We ran DFT-r2SCAN on BaMgIn2Ga2 (space group P-3m1, trigonal) and found that its resistivity times mean free path along worst axis is 27.1 ×10⁻¹⁶ Ω m².
We ran DFT-r2SCAN on Ti2PtAu (space group P4/mmm, tetragonal) and found that its resistivity times mean free path along worst axis is 10.1 ×10⁻¹⁶ Ω m².
We ran DFT-r2SCAN on Ti2Mo (space group Pnma, orthorhombic) and found that its resistivity times mean free path along worst axis is 15.7 ×10⁻¹⁶ Ω m².
We ran DFT-r2SCAN on Ba2Au6Ga (space group P-3m1, trigonal) and found that its resistivity times mean free path along worst axis is 22.5 ×10⁻¹⁶ Ω m².
We ran DFT-r2SCAN on CaAu2Ga (space group Pnma) and found that its resistivity times mean free path along worst axis is 44.2 ×10⁻¹⁶ Ω m².
When TiPt3Ga (space group C2/c, monoclinic) is calculated with DFT-r2SCAN, the resistivity times mean free path along worst axis is 33.7 ×10⁻¹⁶ Ω m².
When La2Rh3IrGe4 (space group P-4m2, tetragonal) is calculated with DFT-r2SCAN, the resistivity times mean free path along worst axis is 25.8 ×10⁻¹⁶ Ω m².
When Ca3Pd8Pt (space group R-3m, rhombohedral) is calculated with DFT-r2SCAN, the resistivity times mean free path along worst axis is 31.1 ×10⁻¹⁶ Ω m².
When La2Y3Ge4 (space group P21/c) is calculated with DFT-r2SCAN, the resistivity times mean free path along worst axis is 95.9 ×10⁻¹⁶ Ω m² and the spin polarisation of current is 18 %.
We ran DFT-r2SCAN on NiPt3 (space group Pmmm) and found that its resistivity times mean free path along worst axis is 7.51 ×10⁻¹⁶ Ω m² and its spin polarisation of current is 3 %.
We ran r2SCAN+U on Bi2FeSbO8 (space group Cmmm, orthorhombic) and found that its resistivity times mean free path along worst axis is 60.3 ×10⁻¹⁶ Ω m² and its spin polarisation of current is 17 %.
We ran DFT-r2SCAN on Zr2Pd9Au (space group P4/mmm, tetragonal) and found that its resistivity times mean free path along worst axis is 72.9 ×10⁻¹⁶ Ω m².
When orthorhombic PdSe2 (space group Pbca, orthorhombic) is calculated with r2SCAN+rVV10, the resistivity times mean free path along worst axis is 852 ×10⁻¹⁶ Ω m².
When PaRuZn2 (space group P21/m, monoclinic) is calculated with DFT-r2SCAN, the resistivity times mean free path along worst axis is 36.4 ×10⁻¹⁶ Ω m².
We ran DFT-r2SCAN on Ba2Al3Si2 (space group C2/m, monoclinic) and found that its resistivity times mean free path along worst axis is 47.2 ×10⁻¹⁶ Ω m².
When YAg3 (space group I4/mmm, tetragonal) is calculated with DFT-r2SCAN, the resistivity times mean free path along worst axis is 17.8 ×10⁻¹⁶ Ω m².